DFT results

CaFeCoC2 (I-4m2); PET-OMat-S (machine-learned potential); volume of the conventional unit cell: 116.8 Å³; number of atoms in the cell: 10
MgGeP2 (Pna2_1); BLYP+D3; volume of the conventional unit cell: 361.8 Å³; number of formula units Z: 4; volume per atom: 22.61 Å³
NbV2In (Ama2); GGA-PBE; volume of the conventional unit cell (16 atoms): 267.6 Å³
CsMgSb (P4/nmm); r2SCAN+rVV10; volume of the conventional unit cell (Z = 2): 214.1 Å³; volume per atom: 35.69 Å³
HgZn2SeTe2 (Imm2); GGA-PBEsol; volume of the conventional unit cell (12 atoms): 335.9 Å³
Hf6Zn7 (R-3m); HSE; volume of the conventional unit cell (hexagonal axes): 692.9 Å³; number of formula units Z: 3; volume per atom: 17.77 Å³
Li2SbNbO6 (R3); LDA; volume of the conventional unit cell (hexagonal axes, 30 atoms): 307.7 Å³
NbO2 (P21/c); r²SCAN; volume of the conventional unit cell (Z = 4): 140.9 Å³; volume per atom: 11.74 Å³
Re2As3P5 (P1); HISS; volume of the conventional unit cell: 168.0 Å³; number of formula units Z: 1
MgAu3B (Amm2); MACE-MPA-0 (machine-learned potential); volume of the conventional unit cell (10 atoms): 169.9 Å³; volume per atom: 16.99 Å³
PbVAsO6 (P312); SevenNet-0 (machine-learned potential); volume of the conventional unit cell: 120.7 Å³; number of atoms in the cell: 9
rhombohedral BaTiO3 (R3m); PBEsol+U (remark: doubtful); volume of the conventional unit cell (hexagonal axes, 15 atoms): 191.3 Å³; volume per atom: 12.76 Å³